Task: estimate the r²SCAN with the coupling to phonons result for Zr$_{8}$C$_{3}$N$_{4}$ [R$\bar{3}$m].
Answer: electronic specific heat coefficient γ calculated with r2SCAN 8.30 mJ/(mol K²)

Q: What does r²SCAN with the coupling to phonons give for MoTa$_{2}$Ti [Immm]?
A: The electronic specific heat coefficient γ calculated with r2SCAN is 15.69 mJ/(mol K²).

Task: estimate the r²SCAN with the coupling to phonons result for In$_{9}$Ag$_{2}$Rb [I4$_{1}$/amd].
Answer: electronic specific heat coefficient γ calculated with r2SCAN 27.67 mJ/(mol K²)

Task: estimate the r²SCAN with the coupling to phonons result for Ta$_{5}$ZrC$_{6}$ [C2/m].
Answer: electronic specific heat coefficient γ calculated with r2SCAN 14.70 mJ/(mol K²)

Q: What does r²SCAN with the coupling to phonons give for Mo2Tc [P-3m1]?
A: The electronic specific heat coefficient γ calculated with r2SCAN is 19.54 mJ/(mol K²).

Task: estimate the r²SCAN with the coupling to phonons result for Tc$_{3}$Re$_{2}$Mo$_{3}$ [R32].
Answer: electronic specific heat coefficient γ calculated with r2SCAN 36.35 mJ/(mol K²)

Q: What does r²SCAN with the coupling to phonons give for Pd$_{4}$SrAs$_{2}$ [Cmmm]?
A: The electronic specific heat coefficient γ calculated with r2SCAN is 11.57 mJ/(mol K²).